Computed values

K2AgNpO6 (I4/mmm, tetragonal) by DFT-r2SCAN => volume of the unit cell (20 atoms) 302.2 Å³
Hg4STe2Se (Cm, monoclinic) by PET-OMat-S+D3(BJ) (machine-learned potential) => unit cell volume 500.2 Å³, number of formula units Z 2
Ta3N4 (P4/mmm, tetragonal) by DFT-r2SCAN => conventional cell volume (Z = 1) 80.85 Å³, volume per atom 11.55 Å³
Ca2RhSi (Amm2) by rev-vdW-DF2 => volume of the unit cell 191.3 Å³, number of formula units Z 2
pyrite iridium(IV) sulfide by PET-OMAD-S (machine-learned potential) => conventional cell volume (Z = 4) 182.5 Å³
Ca2HfSnO6 (Amm2, orthorhombic) by MACE-MPA-0 (machine-learned potential) => conventional cell volume 278.4 Å³, number of formula units Z 2
rock-salt europium monosulfide by r2SCAN+rVV10 => unit cell volume (8 atoms) 198.6 Å³, volume per atom 24.83 Å³
LiI (lithium iodide) (C2/c, monoclinic) by DFT-PBE => cell volume 629.4 Å³, number of formula units Z 8, volume per atom 39.34 Å³
Mn3RuSn8 (P422, tetragonal) by MACE-MPA-0 (machine-learned potential) => conventional cell volume 244.1 Å³, number of atoms in the cell 12
Sn5Si2C (P3m1) by DFT-r2SCAN => volume of the conventional unit cell (Z = 1) 209.6 Å³, volume per atom 26.20 Å³
SbGa2Al3As6 (P3m1, trigonal) by DFT-PBEsol => cell volume V (Z = 1) 292.2 Å³
YbHF (P-62m, hexagonal) by DFT-r2SCAN => volume of the unit cell (9 atoms) 104.7 Å³